2H-tungsten diselenide (space group P6_3/mmc), Al substitutional on W (Al_W) by HSE06 hybrid DFT (remark: further charges may be stable) → (0/−1) defect level above the top of the valence band 0.56 eV, (0/−1) defect level below the bottom of the conduction band 0.96 eV